Simulation summary

formula	space group	case	functional	remark	net spin moment [μB/atom]
tetragonal CrAg7	I4/mmm	-	GGA-PBEsol	not the ground state	0.00
Co4NiCu3	R-3m	-0.5% biaxial strain in the (10-10) plane	GGA-PBEsol	-	0.85
MoN2F4	P-1	-	r2SCAN+U+rVV10	-	0.00
monoclinic SrV4O8	C2/m	-	r2SCAN+U	the magnetic order is undecided	0.46
monoclinic Cu2HgSiTe2S2	C2	-	HSE06 hybrid DFT	-	0.00
Sc2PdB3C3Bi	R3	-	r2SCAN meta-GGA	-	0.00
tetragonal Zr2Co2In	P4/mbm	-	r2SCAN meta-GGA	-	0.00
Cd2SeS	Pmc21	-	r2SCAN meta-GGA	-	0.00
monoclinic aluminum oxyhydroxide (AlO(OH))	P2_1/m	-	r2SCAN+rVV10	-	0.00
tetragonal ErMo3	P4/n	-	r2SCAN meta-GGA	4f moments left out	0.00
trigonal Ga8Se9	P3m1	-	r2SCAN+rVV10	-	0.00
cubic Ag27In4P	Pm-3m	-	r2SCAN meta-GGA	-	0.00
orthorhombic TiTaVIr	Pmmm	-	r2SCAN meta-GGA	-	0.00
orthorhombic KY4CoNi2C9	Pmn2_1	-	GGA-PBEsol	-	0.00
monoclinic FeCo3Pt	P2_1/m	+1.5% biaxial strain in the (001) plane	GGA-PBEsol	-	1.60
monoclinic Pu2Si2O7	C2/m	-	r2SCAN+U	-	0.00
YLuTi2O6	P-3m1	-	r2SCAN meta-GGA	-	0.04
monoclinic MnCu5Zn8	C2	-	r2SCAN meta-GGA	-	0.30
ZrMnGe	P-62m	spins up-up-down	GGA-PBEsol	-	0.24
trigonal Ra2OsO6	P-3m1	-	r2SCAN meta-GGA	-	0.00
PdBr	R-3m	-	r2SCAN+rVV10	-	0.00
trigonal TlMnAlF6	P312	-	r2SCAN+U	-	0.56
tetragonal VCu8	I4/mmm	+1.5% uniaxial strain along [001]	r2SCAN meta-GGA	not the ground state	0.31
triclinic NaPbLaSn(P2S6)2	P1	-	r2SCAN meta-GGA	-	0.00
tetragonal CdZnTe2	I-42d	-	HSE06 hybrid DFT	-	0.00
monoclinic Ba3YN3	C2/m	-	r2SCAN meta-GGA	the magnetic order is undecided	0.01
La3Mg2N4	R-3m	-	r2SCAN meta-GGA	-	0.00
tetragonal YCu4Si2	P4_2/mnm	-	r2SCAN meta-GGA	-	0.00
tetragonal Sr2CaRuO6	I4/m	-0.8% biaxial strain in the (001) plane	DFT-LDA	-	0.17
CrFe4Al6	Immm	-	r2SCAN meta-GGA	-	0.83
monoclinic K3AlTe3	P2_1/c	-	HSE06 hybrid DFT	-	0.00
monoclinic CaMnCl6	C2	-	LDA+U	-	0.38